Ni3PdCu (C2/m, #12) | r²SCAN | EFG tensor eigenvalue V_zz for Pd 1.12 ×10²¹ V/m² | Pd-site field-gradient asymmetry parameter 0.80 | abs(C_Q) for Pd 17.9 MHz | highest nuclear quadrupole resonance frequency of palladium 4.90 MHz | EFG tensor eigenvalue V_zz for Cu 0.54 ×10²¹ V/m² | Cu-site field-gradient asymmetry parameter 0.64
CdAuO2 (P-1, #2) | r²SCAN | EFG tensor eigenvalue V_zz for Cd -10.1 ×10²¹ V/m² | Cd-site field-gradient asymmetry parameter 0.80
CsRbNaP (P-3m1, #164) | r²SCAN+rVV10 | EFG tensor eigenvalue V_zz for P 0.188 ×10²¹ V/m² | P-site field-gradient asymmetry parameter 0.00
NiSbSe (P2_13, #198) | r²SCAN | EFG tensor eigenvalue V_zz for Ni -1.02 ×10²¹ V/m² | Ni-site field-gradient asymmetry parameter 0.00 | abs(C_Q) for Ni 3.98 MHz | highest nuclear quadrupole resonance frequency of nickel 1.99 MHz | EFG tensor eigenvalue V_zz for Sb 30.1 ×10²¹ V/m² | Sb-site field-gradient asymmetry parameter 0.00
Sr5Sb3Br (P63/mcm) | r²SCAN+rVV10 | EFG tensor eigenvalue V_zz for Sb -8.13 ×10²¹ V/m² | Sb-site field-gradient asymmetry parameter 0.07 | abs(C_Q) for Sb 107 MHz | highest nuclear quadrupole resonance frequency of antimony 32.0 MHz | EFG tensor eigenvalue V_zz for Br 1.75 ×10²¹ V/m² | Br-site field-gradient asymmetry parameter 0.00
ordered Rb1.5K0.5CdH4 (P-3m1, #164) | r²SCAN | EFG tensor eigenvalue V_zz for K -1.21 ×10²¹ V/m² | K-site field-gradient asymmetry parameter 0.00 | abs(C_Q) for K 1.76 MHz | highest nuclear quadrupole resonance frequency of potassium 0.882 MHz | EFG tensor eigenvalue V_zz for Cd -6.93 ×10²¹ V/m² | Cd-site field-gradient asymmetry parameter 0.00
La2AgAs (Cmcm, #63) | r²SCAN+rVV10 | EFG tensor eigenvalue V_zz for Ag 12.9 ×10²¹ V/m² | Ag-site field-gradient asymmetry parameter 0.74 | EFG tensor eigenvalue V_zz for As -3.02 ×10²¹ V/m² | As-site field-gradient asymmetry parameter 0.56 | abs(C_Q) for As 22.7 MHz | highest nuclear quadrupole resonance frequency of arsenic 11.9 MHz
Sc5Mg4Hf (P4/mmm, #123) | r²SCAN | EFG tensor eigenvalue V_zz for Hf 9.49 ×10²¹ V/m² | Hf-site field-gradient asymmetry parameter 0.00 | abs(C_Q) for Hf 773 MHz | highest nuclear quadrupole resonance frequency of hafnium 166 MHz
Co2Ni5Rh5 (C2/m, #12) | r²SCAN | EFG tensor eigenvalue V_zz for Co 1.92 ×10²¹ V/m² | Co-site field-gradient asymmetry parameter 0.65 | abs(C_Q) for Co 19.5 MHz | highest nuclear quadrupole resonance frequency of cobalt 3.99 MHz
V2O4(SO4) (Pnma, #62) | r²SCAN+rVV10 | EFG tensor eigenvalue V_zz for V 4.25 ×10²¹ V/m² | V-site field-gradient asymmetry parameter 0.11 | abs(C_Q) for V 5.34 MHz | highest nuclear quadrupole resonance frequency of vanadium 1.14 MHz | EFG tensor eigenvalue V_zz for S -8.05 ×10²¹ V/m² | S-site field-gradient asymmetry parameter 0.33
Zr4AuSnC2 (P-6m2, #187) | r²SCAN | EFG tensor eigenvalue V_zz for Sn -34.4 ×10²¹ V/m² | Sn-site field-gradient asymmetry parameter 0.00 | C-site field-gradient asymmetry parameter 0.00
TiMoSi (Pnma, #62) | r²SCAN | EFG tensor eigenvalue V_zz for Ti 1.95 ×10²¹ V/m² | Ti-site field-gradient asymmetry parameter 0.31 | abs(C_Q) for Ti 11.7 MHz | highest nuclear quadrupole resonance frequency of titanium 2.48 MHz | EFG tensor eigenvalue V_zz for Mo -6.03 ×10²¹ V/m² | Mo-site field-gradient asymmetry parameter 0.39